NiIr4ZnGa2 (No. 123)
functional: r2SCAN
occupation n_4s per Ga atom: 1.2
normalized first moment of the occupied Ga 4s projected density of states about EF: -8.09 eV
occupation n_4p per Ga atom: 2.5
normalized first moment of the occupied Ga 4p projected density of states about EF: -4.86 eV

ZnCdS2 (No. 26)
functional: PET-OMat-S (machine-learned potential)
mixing energy relative to CdS and ZnS in the P63mc structure: 11.89 meV per atom

AuIn3O6 (No. 2)
functional: r2SCAN
mean Au on-site force constant: 481 N/m
mean In on-site force constant: 233 N/m
mean O on-site force constant: 200 N/m

PtCoO2(0001)/LaMg(111) interface
functional: r²SCAN+rVV10
work of separation: 5.03 J/m²
shortest interatomic distance across the interface: 2.63 Å
contact potential difference Φ(film) − Φ(substrate): 2.82 eV

Mg4PdAg5 (No. 12)
functional: r2SCAN
spectral width of the hyperbolic regime: 0.00 eV
average interband ε₂ between 800 and 2500 nm: 19

SiO2 glass, electrons trapped by the film itself, mean value for the sites sampled
functional: HSE06
remark: this method missed its lab check; a learned potential made the glass; HSE06 spreads holes too much in silica
ε_vert(-1→0) − E_VBM: 4.48 eV
vertical (Franck–Condon) -1 → 0 transition level below the CBM: 3.01 eV
ε_vert(-2→-1) − E_VBM: 4.58 eV
vertical (Franck–Condon) -2 → -1 transition level below the CBM: 2.92 eV

YAsS (Pnma)
functional: r²SCAN + spin-orbit coupling
remark: The undoped crystal's own electrons and holes change the coefficient by 10 μV/K or more up to 10¹⁹ per cm³ at 300 K, up to 10¹⁹ at 600 K and up to 10²⁰ at 900 K, and the second set's often at heavier doping and lower temperature too. Those values, of which some even have their sign reversed, hang on the gap, and on giving electrons and holes the same relaxation time. r2SCAN usually makes a gap too narrow
Seebeck coefficient along a at zero doping and T = 300 K: 182 uV/K
Seebeck coefficient along a at zero doping and T = 600 K: 106 uV/K
Seebeck coefficient along a at zero doping and T = 900 K: 115 uV/K
undoped b-axis Seebeck coefficient at room temperature: -112 uV/K
undoped b-axis Seebeck coefficient at 600 K: -79 uV/K
undoped b-axis Seebeck coefficient at 900 K: -73 uV/K

MoZn6 (No. 225), Cu substitutional on Zn, 1 of 24 replaced
functional: r2SCAN
substitution energy: 1.0 eV

Sr2CaAlO4F (No. 69), at 300 kelvin
functional: r2SCAN
50% thermal conductivity accumulation frequency: 72 cm⁻¹
90% thermal conductivity accumulation frequency: 368 cm⁻¹

In2Al2NAs3 (No. 115)
functional: LDA
atomic volume: 22 Å3/atom

Sc5NbGa6 (No. 12)
functional: r2SCAN
shortest Nb–Ga bond length: 2.84 Å
shortest Sc–Ga bond length: 2.87 Å

V2Ni8Pt (No. 12)
functional: r²SCAN + spin-orbit coupling
V orbital magnetic moment (spin quantization axis along b): -0.009 μ_B

MgSe0.6875S0.3125/CdS heterojunction on InP(001)
functional: HSE06 + spin-orbit coupling
Ec(second layer) - Ec(first layer): -1.28 eV
Ev(first layer) - Ev(second layer): -0.284 eV
theoretical band gap Eg of the first layer: 3.65 eV
theoretical band gap Eg of the second layer: 2.09 eV

rhombohedral perovskite cesium germanium tribromide
functional: r²SCAN+rVV10
shear modulus G: 9.8 GPa
E: 24.0 GPa
lateral contraction ratio ν: 0.23
crystallographic density Dx: 4.24 g/cm^3
K: 14.4 GPa
universal anisotropy: 0.90

BaB2ZrO6 (No. 148)
functional: r2SCAN
lowest zone-center optical phonon frequency (negative if imaginary): 74.80 cm⁻¹
⟨ε∞⟩: 3.276
long-wavelength index of refraction (isotropic average): 1.810
optical birefringence (extraordinary minus ordinary): -0.146

In7P4As2Sb (No. 160)
functional: HSE06
remark: doubtful: it includes the strain energy of another functional's geometry
enthalpy of formation: -0.3 eV atom⁻¹

β-vanadium(V) oxide (No. 11), at 300 kelvin
functional: r²SCAN+rVV10
lattice thermal conductivity κL in the a direction: 6.7 W m-1 K-1
κ_lat (b axis): 12 W m-1 K-1
lattice thermal conductivity κl in the c direction: 2.2 W m-1 K-1
measured: V2O5 (Pmmn): thermal conductivity 4.4 W/(m K) (298 K)

HoNiBi (F-43m)
functional: HISS
total magnetic moment per atom: 1.2 μ_B/atom

Bi11Co2O20 (No. 1)
functional: r²SCAN+U
Nv at room temperature: 2.7e+19 per cm³
splitting between the top valence band and the next same-spin band: 0.07 eV
energy separation between the spin-up and spin-down valence-band maxima: 0.07 eV

Pd4Au2Al (P1)
functional: r2SCAN
shortest Pd–Al bond length: 2.47 Å
shortest Pd–Pd bond length: 2.71 Å
shortest Pd–Au bond length: 2.74 Å
shortest Au–Au bond length: 2.76 Å

YZn2MoO6 (No. 1)
functional: r2SCAN
total magnetic moment per atom: 0.0 μ_B/atom

CsAgTe3 (No. 15), (11-1) surface plane
functional: r²SCAN+rVV10
γ_surf: 0.3 J/m²

TaCu2 (I4/mmm)
functional: optPBE-vdW
atomic volume: 14 Å3/atom

Ta2MoCr (Fm-3m)
functional: PBEsol
electronic DOS in a window of about ±0.2 eV centered on the Fermi energy: 0.819 states/eV per atom
avg. Fermi velocity vF: 5.699 10⁵ m/s
G_Hill: 75.92 GPa
isotropic Young's modulus in the Voigt–Reuss–Hill (VRH) scheme: 206.0 GPa
elastic modulus C11: 390.3 GPa
elastic modulus C12: 163.9 GPa